DFT results

crystal & symmetry & system & method & remark & result \\
\hline
Ga$_{3}$Al$_{2}$ & P-1 & - & r2SCAN & - & Ga 4s PDOS per atom integrated over occupied states 1.2; DOS-weighted average of E − E$_{F}$ over occupied Ga 4s states -5.55 eV; Ga 4p PDOS per atom integrated over occupied states 2.0; DOS-weighted average of E − E$_{F}$ over occupied Ga 4p states -4.37 eV; Al 3p PDOS per atom integrated over occupied states 1.9; DOS-weighted average of E − E$_{F}$ over occupied Al 3p states -4.78 eV \\
Sc4CN & P2/m & - & revTPSS & - & net spin moment 0.00 Bohr magnetons per atom \\
Sr$_{3}$Ag$_{2}$Au & Cmmm & - & r2SCAN & - & unscreened plasma energy of the conduction electrons 5.41 eV; lowest principal unscreened plasma frequency 5.27 eV; lowest plasmon energy 9.80 eV; localized surface plasmon resonance quality factor −ε$_{1}$/ε$_{2}$ at 633 nm 0.06; solar-weighted absorptance of an optically thick sample 39 %; visible transmittance T$_{vis}$ at a film thickness of 10 nm 44 % \\
potassium tantalate/KNb0.25Ta0.75O3 interface on KNb0.25Ta0.75O3(001) & - & - & a dielectric-dependent hybrid with spin–orbit coupling & - & valence band offset ΔE$_{v}$ (positive if lower in the second layer) -0.054 eV; theoretical energy gap of the first layer 3.772 eV; theoretical energy gap of the second layer 3.450 eV \\
Pd$_{5}$Au$_{5}$Al$_{2}$ & C2/m & - & r2SCAN & - & average Bader volume per Pd atom 16.8 Å^3; average Bader volume per Au atom 18.5 Å^3; average Bader volume per Al atom 6.4 Å^3 \\
Tl$_{2}$AlCr$_{2}$Se$_{6}$ & C2/m & - & HSE06 & - & theoretical band gap 0.00 eV \\
ZnInGeAs$_{3}$ & Cm & - & r2SCAN & - & crystal density 5.40 g cm⁻³; energy above the convex hull of competing phases 26 meV atom⁻¹; cohesive energy per atom 2.98 eV/atom; D(E$_{F}$) 0.00 per eV per atom \\
amorphous Sb43Ge22Te35 & - & - & r2SCAN+rVV10 & a learned potential made the glass & harmonic c$_{V}$ at 100 K 0.177 J g⁻¹ K⁻¹; harmonic c$_{V}$ at 150 K 0.198 J g⁻¹ K⁻¹; harmonic c$_{V}$ at 200 K 0.207 J g⁻¹ K⁻¹; harmonic c$_{V}$ at 250 K 0.212 J g⁻¹ K⁻¹; harmonic c$_{V}$ at 300 K 0.215 J g⁻¹ K⁻¹; harmonic c$_{V}$ at 400 K 0.217 J g⁻¹ K⁻¹ \\
CaAg$_{8}$Te$_{6}$ & R-3 & - & r2SCAN+rVV10 & metallic, and in good metals electrons carry most of the heat & B/G 2.97; longitudinal sound velocity 2.46 km s⁻¹; shear-wave speed c$_{s}$ 1.19 km s⁻¹; average sound velocity 1.33 km s⁻¹; Debye temperature θ$_{D}$ 135 K; κ$_{ph}$,min 0.31 W/m·K \\
gamma-Na2BeF4 & Pnma & at 300 K & r2SCAN & - & lattice thermal conductivity (κ$_{l}$) along [100] 1.9 W/m·K; κ$_{L}$ along b 2.8 W/m·K; lattice thermal conductivity κ$_{l}$ in the c direction 3.1 W/m·K \\
EuRh$_{3}$B & Pm-3m & - & r2SCAN & - & cohesive energy per atom 5.47 eV/atom; crystal density 10.44 g cm⁻³ \\
Hf2MnIr & Fm-3m & - & r2SCAN & - & unscreened plasma energy of the conduction electrons 2.74 eV; lowest plasmon energy 14.01 eV; solar-weighted absorptance of an optically thick sample 47 %; visible transmittance T$_{vis}$ at a film thickness of 10 nm 18 %; mean interband ε″ (800–2500 nm) 23 \\
PdPt4Te8 & R-3m & - & r2SCAN+rVV10 & - & interband imaginary permittivity ε″ at 3 eV 8.5; interband imaginary permittivity ε″ at 5 eV 8.3 \\
Rb$_{3}$NbPoSe$_{3}$ & R3m & - & r2SCAN+rVV10 & - & distance to the convex hull 52 meV atom⁻¹; cohesive energy per atom 3.63 eV/atom; crystal density 4.43 g cm⁻³; DFT+SOC formation energy -1.133 eV/atom \\
Ba$_{5}$Sb$_{3}$F & I4/mcm & valence-band holes & HSE06 with spin–orbit coupling & - & Seebeck coefficient at 900 K and a carrier concentration of 1e+18 cm⁻³ 520 uV/K; Seebeck coefficient at 900 K and a carrier concentration of 1e+19 cm⁻³ 375 uV/K; Seebeck coefficient at 900 K and a carrier concentration of 1e+20 cm⁻³ 194 uV/K; Seebeck coefficient at 900 K and a carrier concentration of 1e+21 cm⁻³ 48 uV/K \\
LaIn$_{6}$Bi & Cmmm & - & r2SCAN & - & DOS at E$_{F}$ with SOC 0.50 per eV per atom \\